Computed values

Rb2ThIrO6 (space group Fm-3m) by HSE06 -> atomic volume 15.1 A^3/atom
orthorhombic LuY₂BiO₇ (space group Cmcm, #63) by r²SCAN -> atomic volume 13.7 A^3/atom
rhombohedral HfSe₂ (space group R3̄m, #166) by rev-vdW-DF2 -> atomic volume 25.1 A^3/atom
orthorhombic Mg₂Pd₆P (space group Immm, #71) by r²SCAN -> atomic volume 16.0 A^3/atom